Computed values

Task: estimate the r²SCAN+U result for CrF6Sr (#148).
Answer: energy above hull 31 meV/atom and density 3.53 g/cm³

Task: estimate the r²SCAN+rVV10 result for CuIS3 (#1).
Answer: energy above hull 79 meV/atom, cohesive energy 3.01 eV/atom, density 3.71 g/cm³ and formation energy with spin-orbit coupling -0.045 eV/atom

Task: estimate the r²SCAN+rVV10 result for Sr3As2 (I-42d).
Answer: energy above hull 15 meV/atom, cohesive energy 3.73 eV/atom and density 4.29 g/cm³

Task: estimate the r²SCAN+rVV10 result for At6GdSb (#5).
Answer: energy above hull 7 meV/atom, density 7.07 g/cm³ and formation energy with spin-orbit coupling -0.651 eV/atom

Q: What does r²SCAN+rVV10 give for Ho3K3Se8Zr (#166) (remark: 4f levels left out)?
A: The energy above hull is 8 meV/atom and the density is 5.05 g/cm³.

Q: What does r2SCAN give for thortveitite-type As2Cd2O7?
A: The energy above hull is 7 meV/atom, the cohesive energy is 3.94 eV/atom and the density is 5.34 g/cm³.

Q: What does r²SCAN+rVV10 give for AsCdTe3Tl (#11)?
A: The energy above hull is 28 meV/atom, the cohesive energy is 2.61 eV/atom, the density is 6.86 g/cm³ and the formation energy with spin-orbit coupling is -0.214 eV/atom.

Q: What does r²SCAN+rVV10 give for Br5CdInPb (#15)?
A: The energy above hull is 86 meV/atom, the cohesive energy is 2.70 eV/atom, the density is 4.84 g/cm³ and the formation energy with spin-orbit coupling is -0.853 eV/atom.

Q: What does r²SCAN+rVV10 give for CsSbSiS4 (P21/m)?
A: The energy above hull is 22 meV/atom, the cohesive energy is 3.83 eV/atom, the density is 3.52 g/cm³ and the formation energy with spin-orbit coupling is -0.874 eV/atom.

Task: estimate the r2SCAN result for FrNd(SO4)2 (P-3) (remark: 4f levels left out).
Answer: energy above hull 2 meV/atom, density 4.01 g/cm³ and formation energy with spin-orbit coupling -2.210 eV/atom

Q: What does r²SCAN+rVV10 give for Te (R-3)?
A: The energy above hull is 27 meV/atom, the cohesive energy is 2.48 eV/atom, the density is 6.12 g/cm³ and the formation energy with spin-orbit coupling is 0.026 eV/atom.
When Te (P3121) is measured, the cohesive energy is 47.6 kcal/mol. When Te (amorphous) is measured, the formation enthalpy is 2.7 kcal/mol (298 K, relative to crystalline Te). When Te (hcp) is measured, the density is 6240 kg/m³.

Q: What does r²SCAN+U give for CrF6KTl2 (#225)?
A: The energy above hull is 0.0 meV/atom, the density is 5.98 g/cm³ and the formation energy with spin-orbit coupling is -2.618 eV/atom.